[r2SCAN+D3(BJ)] C12H14N4O6Zn (P-1), at 2 GPa: maximum distance from Zn to its first-shell neighbors = 2.103 Å, volumetric change = -9.587 %